Computed values

YMn2O5 [Pbam] by r2SCAN+U -> phonon contribution to the entropy (T = 50 K) 4.0 J/(mol K), phonon contribution to the entropy (T = 100 K) 23.2 J/(mol K), phonon contribution to the entropy (T = 200 K) 76.0 J/(mol K), phonon contribution to the entropy (T = 298 K) 128.0 J/(mol K), phonon contribution to the entropy (T = 600 K) 244.8 J/(mol K), phonon contribution to the entropy (T = 1000 K) 341.6 J/(mol K)
ordered Hg0.5Zn0.5Se [Pna21, #33] by r2SCAN+rVV10 -> phonon contribution to the entropy (T = 50 K) 18.6 J/(mol K), phonon contribution to the entropy (T = 100 K) 38.8 J/(mol K), phonon contribution to the entropy (T = 200 K) 67.6 J/(mol K), phonon contribution to the entropy (T = 298 K) 86.4 J/(mol K), phonon contribution to the entropy (T = 600 K) 120.6 J/(mol K), phonon contribution to the entropy (T = 1000 K) 145.8 J/(mol K)
BiCa3P [Pnma, #62] by r2SCAN+rVV10 -> phonon contribution to the entropy (T = 50 K) 30.0 J/(mol K), phonon contribution to the entropy (T = 100 K) 75.0 J/(mol K), phonon contribution to the entropy (T = 200 K) 143.0 J/(mol K), phonon contribution to the entropy (T = 298 K) 188.5 J/(mol K), phonon contribution to the entropy (T = 600 K) 273.0 J/(mol K), phonon contribution to the entropy (T = 1000 K) 336.0 J/(mol K)
Fr2NaCmBr6 [Fm-3m, #225] by r2SCAN+rVV10 -> phonon contribution to the entropy (T = 50 K) 1.91 k_B per atom, phonon contribution to the entropy (T = 100 K) 3.51 k_B per atom, phonon contribution to the entropy (T = 200 K) 5.42 k_B per atom, phonon contribution to the entropy (T = 298 K) 6.59 k_B per atom, phonon contribution to the entropy (T = 600 K) 8.66 k_B per atom, phonon contribution to the entropy (T = 1000 K) 10.19 k_B per atom